Computed values

| crystal | space group | theory | remark | result |
|---|---|---|---|---|
| tetragonal La2Ni2Zn | P4/mbm | DFT (r2SCAN) | - | volume of the conventional unit cell (10 atoms) 211.3 Å³ |
| hexagonal K2BaPt3P3 | P-6m2 | DFT (r2SCAN) | - | volume of the conventional unit cell (9 atoms) 216.4 Å³ |
| orthorhombic Ba8Sn4S15 | Pca21 | revPBE | - | volume of the conventional unit cell (Z = 8) 6754 Å³ |
| tetragonal SrAuZn3 | I4mm | r²SCAN+SOC | - | volume of the conventional unit cell (10 atoms) 205.2 Å³; volume per atom 20.52 Å³ |
| tetragonal CsBrF | I4/mmm | PET-MAD-S 1.6 (machine-learned potential) | - | volume of the conventional unit cell 372.3 Å³; number of formula units Z 4 |
| orthorhombic Ta3W5 | Cmmm | hybrid DFT (HSE06) | - | volume of the conventional unit cell (16 atoms) 263.4 Å³ |
| Cs2AgBiF11 | P1 | r²SCAN+rVV10 | - | volume of the conventional unit cell (Z = 1) 276.3 Å³ |
| Ga8Ta7VF48 | P1 | DFT (r2SCAN) | - | volume of the conventional unit cell (64 atoms) 1069 Å³; volume per atom 16.70 Å³ |
| orthorhombic SrCaInN | Cmcm | DFT (r2SCAN) | - | volume of the conventional unit cell (16 atoms) 390.3 Å³ |
| tetragonal WMo2Ni2 | I4mm | PET-MAD-S 1.6 (machine-learned potential) | - | volume of the conventional unit cell 136.5 Å³; number of atoms in the cell 10; volume per atom 13.65 Å³ |
| trigonal LuAgF4 | P3 | hybrid DFT (HSE06) | - | volume of the conventional unit cell 230.0 Å³; number of atoms in the cell 18; volume per atom 12.78 Å³ |
| orthorhombic Ti6NbAl5 | Cmmm | WC | - | volume of the conventional unit cell (Z = 2) 389.2 Å³ |
| tetragonal W3Ni4 | I4/mmm | EAM (force field) | doubtful: it relaxed to a cell whose proportions differ from the given one's by over 8% | volume of the conventional unit cell (14 atoms) 188.6 Å³ |
| monoclinic YScGaAlN4 | P2/m | PET-OMAD-S (machine-learned potential) | - | volume of the conventional unit cell (Z = 1) 90.08 Å³; volume per atom 11.26 Å³ |
| rock-salt PbTe | Fm-3m | DFT (PBE) | - | volume of the conventional unit cell 282.3 Å³; number of formula units Z 4; volume per atom 35.28 Å³ |
| orthorhombic V4SiSe4 | Pbam | r²SCAN+rVV10 | - | volume of the conventional unit cell (Z = 4) 709.9 Å³; volume per atom 19.72 Å³ |
| hexagonal Eu3MnCoC6 | P63/m | PBE+U | - | volume of the conventional unit cell 310.6 Å³; number of atoms in the cell 22 |
| monoclinic CoPdNi4 | P2/m | r²SCAN+rVV10 | doubtful: the cells may be in different spin or electronic states, so their differences needn't come from the stated change | volume of the conventional unit cell (Z = 1) 67.94 Å³ |
| Ni3Cr(PO4)4 | Pm | r²SCAN+U | - | volume of the conventional unit cell 256.8 Å³; number of formula units Z 1 |
| monoclinic As2TeSeBr2 | Pm | PET-OMat-S+D3(BJ) (machine-learned potential) | - | volume of the conventional unit cell 165.7 Å³; number of atoms in the cell 6 |
| orthorhombic Ba2Cu3P4 | Ibam | DFT (r2SCAN) | - | volume of the conventional unit cell 715.0 Å³; number of formula units Z 4 |
| tetragonal Ta3Fe2Ru2 | I4/mmm | DFT (r2SCAN) | - | volume of the conventional unit cell 206.9 Å³; number of atoms in the cell 14; volume per atom 14.78 Å³ |
| MnFePd2 | P4/mmm | DFT (r2SCAN) | - | volume of the conventional unit cell 57.00 Å³; number of atoms in the cell 4; volume per atom 14.25 Å³ |
| In13Ga3Sb22 | P3m1 | r²SCAN+rVV10 | - | volume of the conventional unit cell (38 atoms) 1251 Å³ |
| HNiO2 | Pmn21 | r²SCAN+rVV10 | - | volume of the conventional unit cell 64.24 Å³; number of atoms in the cell 8; volume per atom 8.030 Å³ |
| Ca4C3 | I-4m2 | DFT (r2SCAN) | - | volume of the conventional unit cell 352.5 Å³; number of formula units Z 2 |
| monoclinic YCl3 | C2/m | DFT (PBE) | - | volume of the conventional unit cell 577.4 Å³; number of atoms in the cell 16 |
| orthorhombic BaPbTi2O6 | Pmm2 | PET-OMat-S (machine-learned potential) | doubtful: it relaxed to a cell whose proportions differ from the given one's by over 8% | volume of the conventional unit cell (Z = 1) 143.4 Å³; volume per atom 14.34 Å³ |
| Co3Pt4In | P4/mmm | DFT (r2SCAN) | - | volume of the conventional unit cell (Z = 1) 115.8 Å³ |
| cubic Ca3PCl3 | - | r²SCAN+rVV10 | - | volume of the conventional unit cell 180.8 Å³; number of formula units Z 1 |
| hexagonal ThCo2Ni3 | P6/mmm | DFT (r2SCAN) | - | volume of the conventional unit cell 251.3 Å³; number of formula units Z 3 |
| tetragonal Nb2MoRu | P4/mmm | DFT (PBEsol) | - | volume of the conventional unit cell (4 atoms) 63.21 Å³ |